DFT results

We ran DFT-r2SCAN on EuAl2S4 (europium thioaluminate) [#66] and found that its Cv(50 K) is 39.2 J/(mol K), its Cv(100 K) is 82.6 J/(mol K), its Cv(200 K) is 130.9 J/(mol K), its Cv(298 K) is 151.2 J/(mol K), its Cv(600 K) is 168.0 J/(mol K) and its Cv(1000 K) is 172.2 J/(mol K). We ran r²SCAN+rVV10 on Fr2AgInI6 [#225] and found that its energy above the convex hull is 12 meV/atom, its total DOS at the Fermi energy is 0.06 per eV per atom, its bare electronic specific heat coefficient γ is 1.3 mJ/(mol K²), its crystal density is 5.76 g/cm³ and its formation energy per atom including spin-orbit coupling is -1.010 eV/atom. When Sc8C3Se2 [#12] is calculated with DFT-r2SCAN, the energy above the convex hull is 52 meV/atom, the cohesive energy (E_coh) is 5.57 eV/atom, the total DOS at the Fermi energy is 0.65 per eV per atom, the bare electronic specific heat coefficient γ is 19.8 mJ/(mol K²) and the crystal density is 3.74 g/cm³. We ran DFT-r2SCAN on YHf2Rh2 [I4/mmm] and found that its energy above the convex hull is 84 meV/atom, its cohesive energy (E_coh) is 6.24 eV/atom, its total DOS at the Fermi energy is 0.91 per eV per atom, its bare electronic specific heat coefficient γ is 10.75 mJ/(mol K²), its crystal density is 10.1 g/cm³ and its formation energy per atom including spin-orbit coupling is -0.703 eV/atom. We ran PBEsol+DMFT on Nb4Co3Ir [#6] and found that its Sommerfeld coefficient γ is 16.032 mJ/(mol K²). We ran r²SCAN+rVV10 on melt-quenched amorphous Si0.275B0.637C0.088:H (9 at.% H, 1.872 g/cc) (remark: a learned potential made the glass) and found that its phonon entropy at 300 K is 1.30 k_B per atom and its zero-point energy is 115 meV/atom. When BaPd3Si5 [R3m] is calculated with PET-MAD, harmonic, on a structure that the potential relaxed and DFT didn't, the upper-to-lower edge frequency ratio of the lowest phonon band gap (machine-learning potential, 1 if no gap) is 1.04, the MLIP zero-point energy E_ZPE is 39.3 meV/atom and the vibrational entropy at 298 K from a machine-learning potential is 267.3 J/(mol K). We ran DFT-r2SCAN on Ti3Ta2Al2 [R-3m] and found that its energy above the convex hull is 78 meV/atom, its cohesive energy (E_coh) is 5.54 eV/atom, its total DOS at the Fermi energy is 0.85 per eV per atom, its bare electronic specific heat coefficient γ is 14.07 mJ/(mol K²), its crystal density is 7.81 g/cm³ and its formation energy per atom including spin-orbit coupling is -0.233 eV/atom. When Y5Rh2Au2 [#64] is calculated with DFT-r2SCAN, the energy above the convex hull is 27 meV/atom, the cohesive energy (E_coh) is 5.08 eV/atom, the total DOS at the Fermi energy is 0.72 per eV per atom, the bare electronic specific heat coefficient γ is 15.39 mJ/(mol K²), the crystal density is 8.12 g/cm³ and the formation energy per atom including spin-orbit coupling is -0.836 eV/atom. We ran DFT-r2SCAN on Ti2Ni9Ge [#123] and found that its energy above the convex hull is 2 meV/atom, its cohesive energy (E_coh) is 4.98 eV/atom, its total DOS at the Fermi energy is 0.20 per eV per atom, its bare electronic specific heat coefficient γ is 5.5 mJ/(mol K²) and its crystal density is 8.56 g/cm³. When La3IrNSe [#11] is calculated with r²SCAN+rVV10, the energy above the convex hull is 123 meV/atom, the cohesive energy (E_coh) is 6.05 eV/atom, the total DOS at the Fermi energy is 0.47 per eV per atom, the bare electronic specific heat coefficient γ is 6.66 mJ/(mol K²), the crystal density is 6.97 g/cm³ and the formation energy per atom including spin-orbit coupling is -1.399 eV/atom. We ran DFT-r2SCAN on Ba2Pt3Zn [#25] and found that its energy above the convex hull is 80 meV/atom, its cohesive energy (E_coh) is 4.53 eV/atom, its total DOS at the Fermi energy is 0.40 per eV per atom, its bare electronic specific heat coefficient γ is 5.70 mJ/(mol K²), its crystal density is 9.83 g/cm³ and its formation energy per atom including spin-orbit coupling is -0.725 eV/atom. We ran PBEsol + SOC on Nb2SnC MAX phase [P63/mmc] and found that its ΔSC is 0.067 meV, its London penetration depth λL is 43 nm, its coherence length is 1500 nm, its γ (with electron-phonon mass enhancement) is 5.6 mJ/(K² mol of formula units), its density of states at the Fermi level for both spins is 0.42 per eV per atom and its ħω_p is 5.5 eV. When it is measured, the Sommerfeld coefficient is 3.148 mJ/(mol K²) (MAX phase, low-temperature heat capacity). We ran r²SCAN+rVV10 on MnTeBr [#59] and found that its energy above the convex hull is 105 meV/atom, its cohesive energy (E_coh) is 3.19 eV/atom, its total DOS at the Fermi energy is 0.44 per eV per atom, its bare electronic specific heat coefficient γ is 3.09 mJ/(mol K²), its crystal density is 5.43 g/cm³ and its formation energy per atom including spin-orbit coupling is -0.707 eV/atom. We ran DFT-r2SCAN on YNi2Zn9 [#141] and found that its energy above the convex hull is 25 meV/atom, its cohesive energy (E_coh) is 2.51 eV/atom, its total DOS at the Fermi energy is 0.56 per eV per atom, its bare electronic specific heat coefficient γ is 15.8 mJ/(mol K²) and its crystal density is 7.61 g/cm³. We ran DFT-r2SCAN on Nb6Si5 [#72] and found that its energy above the convex hull is 52 meV/atom, its cohesive energy (E_coh) is 6.26 eV/atom, its total DOS at the Fermi energy is 0.51 per eV per atom, its bare electronic specific heat coefficient γ is 13.1 mJ/(mol K²) and its crystal density is 6.71 g/cm³.